C22H28N2O2S2 (C2) | r2SCAN+rVV10 | second-order elastic constant C11 17.8 GPa | second-order elastic constant C12 9.9 GPa | second-order elastic constant C13 9.6 GPa | second-order elastic constant C22 16.7 GPa | second-order elastic constant C23 8.1 GPa | second-order elastic constant C33 17.1 GPa